We ran r2SCAN meta-GGA on tetragonal SrMnSn (P4/nmm, No. 129) and found that its unit cell volume (6 atoms) is 168.6 Å³.
When rhombohedral Pb5S2Se3 (R-3m, No. 166) is calculated with PET-OMat-S (machine-learned potential), the unit cell volume (hexagonal axes) is 864.3 Å³ and the number of formula units Z is 3.
When anatase-type ZrO2 is calculated with PET-MAD-S 1.6+D3(BJ) (machine-learned potential), the unit cell volume (12 atoms) is 171.5 Å³ and the volume per atom is 14.29 Å³.
We ran r2SCAN meta-GGA on rhombohedral MgZr2 (R-3m, No. 166) and found that its unit cell volume (hexagonal axes, 9 atoms) is 211.7 Å³ and its volume per atom is 23.52 Å³.
We ran HISS on V4N (Pm-3m) and found that its unit cell volume (Z = 1) is 57.53 Å³.
When monoclinic WMoP2As2 (Cm, No. 8) is calculated with MACE-MPA-0 (machine-learned potential), the unit cell volume is 190.6 Å³ and the number of formula units Z is 2.
When monoclinic RhAl2Si2 (C2/m, No. 12) is calculated with r2SCAN meta-GGA, the unit cell volume (20 atoms) is 307.4 Å³.
We ran GGA-PBEsol on Sr2SiO4 (I4/mmm) and found that its unit cell volume is 167.0 Å³ and its number of atoms in the cell is 14.
We ran AM05 on tetragonal Cs2MgH4 (I4/mmm, No. 139) and found that its unit cell volume (Z = 2) is 276.3 Å³.
We ran r2SCAN meta-GGA on trigonal Cs3CaSn2F9 (P-3m1, No. 164) and found that its unit cell volume is 304.2 Å³, its number of formula units Z is 1 and its volume per atom is 20.28 Å³.
We ran GGA-PBE on rhombohedral Nb2CSi (R-3m, No. 166) and found that its unit cell volume (hexagonal axes, 12 atoms) is 171.1 Å³ and its volume per atom is 14.26 Å³.
When rhombohedral Ag2GaAl2 (R-3m, No. 166) is calculated with r2SCAN meta-GGA, the unit cell volume (hexagonal axes) is 249.4 Å³ and the number of formula units Z is 3.
When Ba2LaPt3Sn3 (R32) is calculated with LAK, the unit cell volume (hexagonal axes, Z = 3) is 793.3 Å³ and the volume per atom is 29.38 Å³.
We ran SCAN on tetragonal TiRh and found that its unit cell volume (Z = 1) is 29.10 Å³.
When Nb5Mo3 (P4/mmm) is calculated with optB86b-vdW, the unit cell volume (Z = 1) is 135.8 Å³ and the volume per atom is 16.98 Å³.
We ran r²SCAN+rVV10 on orthorhombic Bi2PtO6 (Pca21, No. 29) and found that its unit cell volume is 448.2 Å³ and its number of formula units Z is 4.
We ran r2SCAN meta-GGA on orthorhombic V4Ni (Fmmm, No. 69) and found that its unit cell volume (20 atoms) is 253.0 Å³ and its volume per atom is 12.65 Å³.
When rhombohedral Ba2SrWO6 (R-3, No. 148) is calculated with r2SCAN meta-GGA, the unit cell volume (hexagonal axes) is 477.6 Å³ and the number of formula units Z is 3.
When rhombohedral CaHgI3 (R3c, No. 161) is calculated with GGA-PBEsol, the unit cell volume (hexagonal axes, 30 atoms) is 1143 Å³.
We ran r2SCAN meta-GGA on Nb2Co3Si (P63/mmc) and found that its unit cell volume (Z = 2) is 151.2 Å³ and its volume per atom is 12.60 Å³.
We ran r2SCAN meta-GGA on tetragonal Zr2Ag3 (P4/nmm, No. 129) and found that its unit cell volume (Z = 2) is 193.4 Å³.
We ran GGA-PBEsol on cubic Fe3AuN (Pm-3m, No. 221) and found that its unit cell volume is 55.97 Å³, its number of atoms in the cell is 5 and its volume per atom is 11.19 Å³.
When hexagonal TiZrN2 (P-6m2, No. 187) is calculated with GGA-PBE, the unit cell volume is 43.56 Å³ and the number of formula units Z is 1.
We ran PBE+D3(BJ) on tetragonal Li2ClF (P4/mmm, No. 123) and found that its unit cell volume is 50.34 Å³ and its number of atoms in the cell is 4.
When cubic ZnCo4O8 (F-43m, No. 216) is calculated with r2SCAN meta-GGA, the unit cell volume is 509.6 Å³ and the number of formula units Z is 4.
When Ti4AlC2O (P-6m2) is calculated with r2SCAN meta-GGA, the unit cell volume is 94.84 Å³ and the number of formula units Z is 1.
When cubic Rb2NaMoCl6 (Fm-3m, No. 225) is calculated with r²SCAN+U+rVV10, the unit cell volume is 1074 Å³ and the number of atoms in the cell is 40.
When orthorhombic BaSc2Se4 (Pnma, No. 62) is calculated with r²SCAN+rVV10, the unit cell volume (Z = 4) is 717.4 Å³ and the volume per atom is 25.62 Å³.
We ran GGA-PBEsol on orthorhombic Ti3InO (Cmcm, No. 63) and found that its unit cell volume is 291.2 Å³ and its number of formula units Z is 4.
We ran r2SCAN meta-GGA on tetragonal RhIr (I41/amd, No. 141) and found that its unit cell volume is 111.4 Å³ and its number of formula units Z is 4.
We ran GGA-PBEsol on skutterudite LaRu4Sb12 and found that its unit cell volume (Z = 2) is 795.9 Å³.
We ran r2SCAN meta-GGA on Nb3Sb (Pm-3n) and found that its unit cell volume (Z = 2) is 147.3 Å³.